Calculated properties

formula  symmetry  method  result
Sc2Mg3Pd4  P-3m1  r2SCAN  Im ε<sub>inter</sub> at ħω = 3 eV 9.1; Im ε<sub>inter</sub> at ħω = 5 eV 6.4
Sr<sub>3</sub>In<sub>2</sub>Ge<sub>4</sub>  C2/m  r2SCAN  Im ε<sub>inter</sub> at ħω = 0.5 eV 15; Im ε<sub>inter</sub> at ħω = 0.75 eV 9.8; Im ε<sub>inter</sub> at ħω = 1 eV 12; Im ε<sub>inter</sub> at ħω = 1.25 eV 16; Im ε<sub>inter</sub> at ħω = 1.5 eV 17; Im ε<sub>inter</sub> at ħω = 2 eV 21
NbMn<sub>2</sub>Ni<sub>9</sub>  P4/mmm  r2SCAN  Im ε<sub>inter</sub> at ħω = 3 eV 21; Im ε<sub>inter</sub> at ħω = 5 eV 6.9
ZrRhSn  P-62m  r2SCAN  Im ε<sub>inter</sub> at ħω = 0.5 eV 14; Im ε<sub>inter</sub> at ħω = 0.75 eV 11; Im ε<sub>inter</sub> at ħω = 1 eV 21; Im ε<sub>inter</sub> at ħω = 1.25 eV 25; Im ε<sub>inter</sub> at ħω = 1.5 eV 20; Im ε<sub>inter</sub> at ħω = 2 eV 24
CaLa<sub>2</sub>Pt<sub>2</sub>  P4/mbm  r2SCAN  Im ε<sub>inter</sub> at ħω = 0.5 eV 63; Im ε<sub>inter</sub> at ħω = 0.75 eV 45; Im ε<sub>inter</sub> at ħω = 1 eV 38; Im ε<sub>inter</sub> at ħω = 1.25 eV 29; Im ε<sub>inter</sub> at ħω = 1.5 eV 24; Im ε<sub>inter</sub> at ħω = 2 eV 9.9
Sc<sub>2</sub>FeZn<sub>3</sub>  R-3m  r2SCAN  Im ε<sub>inter</sub> at ħω = 0.5 eV 65; Im ε<sub>inter</sub> at ħω = 0.75 eV 41; Im ε<sub>inter</sub> at ħω = 1 eV 33; Im ε<sub>inter</sub> at ħω = 1.25 eV 24; Im ε<sub>inter</sub> at ħω = 1.5 eV 21; Im ε<sub>inter</sub> at ħω = 2 eV 15
Y<sub>4</sub>HfIr<sub>5</sub>  P4/mmm  r2SCAN  Im ε<sub>inter</sub> at ħω = 3 eV 8.7; Im ε<sub>inter</sub> at ħω = 5 eV 13
Ni<sub>3</sub>AsSe  Pmc2<sub>1</sub>  r2SCAN  Im ε<sub>inter</sub> at ħω = 0.5 eV 57; Im ε<sub>inter</sub> at ħω = 0.75 eV 52; Im ε<sub>inter</sub> at ħω = 1 eV 36; Im ε<sub>inter</sub> at ħω = 1.25 eV 27; Im ε<sub>inter</sub> at ħω = 1.5 eV 24; Im ε<sub>inter</sub> at ħω = 2 eV 19
Au<sub>8</sub>ZnSn<sub>2</sub>  C2/m  r2SCAN  Im ε<sub>inter</sub> at ħω = 0.5 eV 132; Im ε<sub>inter</sub> at ħω = 0.75 eV 78; Im ε<sub>inter</sub> at ħω = 1 eV 58; Im ε<sub>inter</sub> at ħω = 1.25 eV 39; Im ε<sub>inter</sub> at ħω = 1.5 eV 27; Im ε<sub>inter</sub> at ħω = 2 eV 14